Crystal	Space group	Case	Method	Remark	Result
YRu2Ge2	I4/mmm, tetragonal	Sb dopant on a Ge site (SbGe), 1-in-10 replacement	DFT (PBEsol)	-	density of states within about 0.4 eV of the Fermi level 0.536 states/eV per atom
MnSi4	I4/mmm, tetragonal	-	HSE12	-	density of states within about 0.4 eV of the Fermi level 0.199 states/eV per atom; spin polarisation near the Fermi level -10.18 %; largest spin moment on one atom 2.348 μB
LaFeAl4	Pmma, orthorhombic	Cd dopant on an Al site (CdAl) (next to 6 Al, 2 Fe and 4 La), 1-in-16 replacement	r2SCAN meta-GGA	-	density of states within about 0.4 eV of the Fermi level 0.601 states/eV per atom
Zr2Ta2SiGe	Imma	+2% biaxial strain in the (001) plane, other dimensions held	DFT (PBEsol)	-	density of states within about 0.4 eV of the Fermi level 0.461 states/eV per atom; energy relative to the unstrained cell 17.55 meV/atom; mean in-plane stress, positive in tension 7.409 GPa
Zr3GaC	Cmcm, orthorhombic	-	TM	-	density of states within about 0.4 eV of the Fermi level 0.667 states/eV per atom
ordered SrGa1.5Al0.5	P-6m2, hexagonal	-	PBEsol+D3	-	density of states within about 0.4 eV of the Fermi level 0.476 states/eV per atom
Pd3Pt5B4	Cm, monoclinic	-	r2SCAN meta-GGA	-	density of states within about 0.4 eV of the Fermi level 0.246 states/eV per atom; highest zone-centre vibration of the computed cell 680.4 cm⁻¹; energy of mixing from Pd2B and Pt2B in the Pnnm structure -26.16 meV/atom
Ni4AgPdSn8	C2/m	-3% biaxial strain in the (001) plane	DFT-LDA	-	density of states within about 0.4 eV of the Fermi level 0.363 states/eV per atom
MnNi2Mg3	P4/mmm, tetragonal	-	DFT (PBEsol)	not the ground state	density of states within about 0.4 eV of the Fermi level 0.628 states/eV per atom; highest zone-centre vibration of the computed cell 305.4 cm⁻¹; largest spin moment on one atom 3.382 μB
Cu6GeO8	Fm-3m	at 6 GPa	DFT (PBEsol)	-	density of states within about 0.4 eV of the Fermi level 0.420 states/eV per atom
Sn4S2OSe3Te2	Pm, monoclinic	ε_biax = +2.4% in the (001) plane, all other strains zero	r2SCAN+rVV10	-	density of states within about 0.4 eV of the Fermi level 0.185 states/eV per atom; energy relative to the unstrained cell 10.50 meV/atom; mean in-plane stress, positive in tension 2.757 GPa
Ca2Al3Si4	P21	-	AM05	-	density of states within about 0.4 eV of the Fermi level 0.370 states/eV per atom
CaCrOTe	Pmn2_1, orthorhombic	-	DFT (PBEsol)	-	density of states within about 0.4 eV of the Fermi level 0.458 states/eV per atom; spin polarisation near the Fermi level -15.70 %; highest zone-centre vibration of the computed cell 574.9 cm⁻¹; largest spin moment on one atom 2.263 μB
Pd2CuZn	Cmmm, orthorhombic	-	vdW-DF3-opt1	-	density of states within about 0.4 eV of the Fermi level 0.235 states/eV per atom
Zr4TiTaN6	Amm2, orthorhombic	-	WC	-	density of states within about 0.4 eV of the Fermi level 0.338 states/eV per atom
TiNb2Pt	P4_2/mmc, tetragonal	neutral Nb on the Ti site (NbTi), 32-atom host supercell	HSE06 hybrid DFT	-	density of states within about 0.4 eV of the Fermi level 0.596 states/eV per atom
Sc4TiNbIn6	I4/mmm, tetragonal	-	PBEsol+SOC	-	density of states within about 0.4 eV of the Fermi level 0.847 states/eV per atom; largest spin moment on one atom 0.000 μB
InGaAl2Sb4	P222, orthorhombic	-	r2SCAN+D3(BJ)	-	density of states within about 0.4 eV of the Fermi level 0.352 states/eV per atom
Co2Al5	P6_3/mmc, hexagonal	Mn dopant on a Co site (MnCo) (6-fold site), 1-in-8 replacement	AM05	-	density of states within about 0.4 eV of the Fermi level 0.404 states/eV per atom; spin polarisation near the Fermi level -9.34 %; net spin moment of the cell 1.256 μB; largest spin moment on one atom 0.943 μB
Th5Pb3	P63/mcm	Ga substituting for Pb, 1 in 12	HSE03	-	density of states within about 0.4 eV of the Fermi level 0.633 states/eV per atom
Ga7N3Sb2As2	P1, triclinic	-	DFT (PBEsol)	-	density of states within about 0.4 eV of the Fermi level 0.115 states/eV per atom
Hf2Zn	I4/mmm	-	HSE06 hybrid DFT	-	density of states within about 0.4 eV of the Fermi level 0.500 states/eV per atom
Zr3C2As	P6_3/mmc, hexagonal	-	DFT-LDA	-	density of states within about 0.4 eV of the Fermi level 0.353 states/eV per atom
CaLaTi2O6	R32, rhombohedral	neutral Ca on the La site (CaLa), 40-atom host supercell	r2SCAN meta-GGA	-	density of states within about 0.4 eV of the Fermi level 0.253 states/eV per atom
Ba2MoO4	I4/mmm, tetragonal	-	BLYP	-	density of states within about 0.4 eV of the Fermi level 0.404 states/eV per atom
NbW2MoS8	P1, triclinic	Ta dopant on a W site (TaW) (site 1 of 2), 1-in-6 replacement	GFN1-xTB (tight binding)	-	density of states within about 0.4 eV of the Fermi level 0.508 states/eV per atom
Ca3Fe2O4Cl2	I4/mmm	-	DFT (PBEsol)	-	density of states within about 0.4 eV of the Fermi level 0.348 states/eV per atom; spin polarisation near the Fermi level -57.97 %; largest spin moment on one atom 2.734 μB
MoWIr6Ge8	R3, rhombohedral	at p = 8 GPa	DFT (PBEsol)	-	density of states within about 0.4 eV of the Fermi level 0.525 states/eV per atom
La8SnSb3Te4	R-3m, rhombohedral	neutral Sb on the Te site (SbTe) (site 1 of 2), 32-atom host supercell	r2SCAN meta-GGA	-	density of states within about 0.4 eV of the Fermi level 0.358 states/eV per atom
NaLuRhSb	P-43m	-	SCAN	-	density of states within about 0.4 eV of the Fermi level 0.334 states/eV per atom
AlB2-type ZrB2	P6/mmm	-	HISS	-	density of states within about 0.4 eV of the Fermi level 0.089 states/eV per atom
TiPt2Ga	Pmmn, orthorhombic	-	HSE06 hybrid DFT	-	density of states within about 0.4 eV of the Fermi level 0.393 states/eV per atom